Computed values

| formula | symmetry | system | measured | theory | remark | result |
|---|---|---|---|---|---|---|
| FeNi2Cu | Pmmm | - | - | r²SCAN | - | energy above hull (E_hull) 51 meV/atom; cohesive energy per atom 4.51 eV per atom; DOS at EF 0.52 per eV per atom; γ_band 4.92 mJ/(mol K²); mass density 8.87 g/cc |
| a-W₅₀B₂₆Ta₂₄ | - | - | - | r²SCAN | a learned potential made the glass | electronic density of states at the Fermi energy 0.48 per eV per atom; bare linear-in-T coefficient of the electronic specific heat 1.3 ×10⁻⁴ k_B/K per atom |
| IrGaSn₃ | C2/m | - | - | r²SCAN | - | energy above hull (E_hull) 109 meV/atom; cohesive energy per atom 4.08 eV per atom; DOS at EF 0.32 per eV per atom; γ_band 3.80 mJ/(mol K²); mass density 9.21 g/cc; ΔHf (incl. SOC) -0.121 eV per atom |
| ScTeSe₄ | C2/m | - | - | r2SCAN+rVV10 | - | energy above hull (E_hull) 109 meV/atom; cohesive energy per atom 3.64 eV per atom; DOS at EF 0.45 per eV per atom; γ_band 6.36 mJ/(mol K²); mass density 5.23 g/cc; ΔHf (incl. SOC) -0.717 eV per atom |
| Cu₆Sn₅ with 4 of 12 Cu atoms replaced by Pd | - | - | - | r²SCAN | - | volume change relative to the constituent elements -6.37 %; ΔfH -0.241 eV/atom; E(compound) − E(competing phases) -0.0034 eV/atom |
| Cr₃NiN | P4̄m2 | - | - | PBEsol+DMFT | - | γel 22.275 mJ/(mol K²) |
| RhCoCuAl₃ | Amm2 | - | - | PBEsol+DMFT | - | γel 9.528 mJ/(mol K²) |
| W₄Mo | I4/m | (100) surface plane, 10.6 Å film | - | PBEsol+DMFT | - | γel 8.160 mJ/(mol K²) |
| zinc-blende beryllium monoxide (BeO) | - | - | BeO (P63mc): standard entropy 14.14 J/(mol K) (298.15 K), heat capacity 25.76 J/(mol K) (300 K) | harmonic phonons in HSE06 (as a correction to r2SCAN's) | - | high-to-low edge ratio of the lowest-lying vibrational band gap with the HSE06 hybrid functional (1 for a gapless spectrum) 1.07; E_ZPE from HSE06 phonons 118.5 meV/atom; vibrational entropy at 298 K (HSE06) 13.2 J/(mol K); HSE06 harmonic constant-volume heat capacity CV at 298 K 24.6 J/(mol K) |
| Ca8RhBi2 | C2/m | - | - | r²SCAN | - | energy above hull (E_hull) 106 meV/atom; cohesive energy per atom 2.94 eV per atom; DOS at EF 0.38 per eV per atom; γ_band 9.9 mJ/(mol K²); mass density 3.94 g/cc; ΔHf (incl. SOC) -0.502 eV per atom |
| VCrPd₄ | P4/mmm | - | - | r²SCAN | - | energy above hull (E_hull) 33 meV/atom; cohesive energy per atom 4.30 eV per atom; DOS at EF 1.02 per eV per atom; γ_band 14.46 mJ/(mol K²); mass density 10.17 g/cc |
| WMoB | Fmmm | temperature: 300 | - | PET-OMAD, anharmonic (SCPH), at 300 K, on a structure that the potential relaxed and DFT didn't | - | mean atomic volume at room temperature by SCPH with a machine-learned force field (MLFF) 12.14 Å³/atom; S_vib (300 K, SCPH, MLIP) 72.9 J/(mol K) |
| MgGeB₂O₆ | C2/c | - | - | r²SCAN | - | entropy of lattice vibrations at 50 K 2 J/(mol K); entropy of lattice vibrations at 100 K 15 J/(mol K); entropy of lattice vibrations at 200 K 59 J/(mol K); entropy of lattice vibrations at 298 K 107 J/(mol K); entropy of lattice vibrations at 600 K 233 J/(mol K); entropy of lattice vibrations at 1000 K 347 J/(mol K) |
| Ba4Al3Si5 | P-6m2 | - | - | r²SCAN | - | energy above hull (E_hull) 11 meV/atom; cohesive energy per atom 3.98 eV per atom; DOS at EF 0.44 per eV per atom; γ_band 12.5 mJ/(mol K²); mass density 3.91 g/cc |
| Cu₂HgSiS₄ | Pmn2₁ | - | - | r²SCAN | - | constant-volume heat capacity at 50 K 56.8 J/(mol K); constant-volume heat capacity at 100 K 105.6 J/(mol K); constant-volume heat capacity at 200 K 157.6 J/(mol K); constant-volume heat capacity at 298 K 177.6 J/(mol K); constant-volume heat capacity at 600 K 193.6 J/(mol K); constant-volume heat capacity at 1000 K 197.6 J/(mol K) |
| SrCaGa4 | Immm | - | - | r²SCAN | - | energy above hull (E_hull) 21 meV/atom; cohesive energy per atom 3.12 eV per atom; DOS at EF 0.39 per eV per atom; γ_band 5.52 mJ/(mol K²); mass density 4.62 g/cc |
| Rh2CdZn3 | Cmmm | - | - | PBEsol+DMFT | - | γel 4.332 mJ/(mol K²) |
| ScMg₆Ag | P6̄m2 | - | - | r²SCAN | - | energy above hull (E_hull) 84 meV/atom; cohesive energy per atom 2.15 eV per atom; DOS at EF 0.47 per eV per atom; γ_band 8.96 mJ/(mol K²); mass density 2.85 g/cc |
| a-Zr₅₃Hf₃₄P₁₃ | - | - | - | r²SCAN | a learned potential made the glass; some cells are partly ordered | lattice vibrational entropy at room temperature 4.61 k_B per atom; ZPVE 26.9 meV/atom |
| CaPt₅Ge₂ | Immm | - | - | r²SCAN | - | energy above hull (E_hull) 13 meV/atom; cohesive energy per atom 5.45 eV per atom; DOS at EF 0.31 per eV per atom; γ_band 5.92 mJ/(mol K²); mass density 13.96 g/cc; ΔHf (incl. SOC) -0.637 eV per atom |
| Sc₄CuZnAl₂ | R3̄m | - | - | r²SCAN | - | energy above hull (E_hull) 30 meV/atom; cohesive energy per atom 3.98 eV per atom; DOS at EF 0.65 per eV per atom; γ_band 12.32 mJ/(mol K²); mass density 4.02 g/cc |
| PdZn₄ | Cmmm | - | - | r²SCAN | - | energy above hull (E_hull) 105 meV/atom; cohesive energy per atom 2.21 eV per atom; DOS at EF 0.24 per eV per atom; γ_band 2.85 mJ/(mol K²); mass density 8.58 g/cc |
| ThSi2-type YSi2 | I41/amd | - | - | r²SCAN | - | constant-volume heat capacity at 50 K 16.8 J/(mol K); constant-volume heat capacity at 100 K 39.6 J/(mol K); constant-volume heat capacity at 200 K 60.3 J/(mol K); constant-volume heat capacity at 298 K 67.2 J/(mol K); constant-volume heat capacity at 600 K 72.9 J/(mol K); constant-volume heat capacity at 1000 K 74.1 J/(mol K) |
| WMoPt₂ | I4/mmm | - | - | PBEsol+DMFT | - | γel 7.132 mJ/(mol K²) |
| Ta2Te2Se | C2/m | - | - | r2SCAN+rVV10 | - | energy above hull (E_hull) 12 meV/atom; cohesive energy per atom 5.45 eV per atom; DOS at EF 0.33 per eV per atom; γ_band 3.95 mJ/(mol K²); mass density 9.29 g/cc; ΔHf (incl. SOC) -0.568 eV per atom |
| ZrW₂Mo₂C₅ | P3m1 | - | - | PBEsol+DMFT | - | γel 8.25 mJ/(mol K²) |
| Sr₂CoN | P4/mmm | - | - | r2SCAN+rVV10 | - | energy above hull (E_hull) 103 meV/atom; cohesive energy per atom 3.86 eV per atom; DOS at EF 0.51 per eV per atom; γ_band 4.84 mJ/(mol K²); mass density 4.12 g/cc |
| Co₃Ga | Fm3̄m | - | - | PBEsol+DMFT | - | γel 75.52 mJ/(mol K²) |
| Nb₁₀Sn₇ | P3̄1m | - | - | r²SCAN | - | energy above hull (E_hull) 70 meV/atom; cohesive energy per atom 5.25 eV per atom; DOS at EF 0.67 per eV per atom; γ_band 27.0 mJ/(mol K²); mass density 8.76 g/cc; ΔHf (incl. SOC) -0.125 eV per atom |
| BaPd3In2 | P6/mmm | - | - | r²SCAN | - | energy above hull (E_hull) 16 meV/atom; cohesive energy per atom 3.88 eV per atom; DOS at EF 0.26 per eV per atom; γ_band 3.66 mJ/(mol K²); mass density 8.63 g/cc |
| YCo | Pnma | - | - | r²SCAN | - | energy above hull (E_hull) 24 meV/atom; cohesive energy per atom 4.52 eV per atom; DOS at EF 0.57 per eV per atom; γ_band 2.70 mJ/(mol K²); mass density 5.85 g/cc |
| AgCr₂S₄ | P2/m | - | - | r²SCAN | - | energy above hull (E_hull) 60 meV/atom; cohesive energy per atom 3.83 eV per atom; DOS at EF 0.52 per eV per atom; γ_band 8.54 mJ/(mol K²); mass density 4.35 g/cc |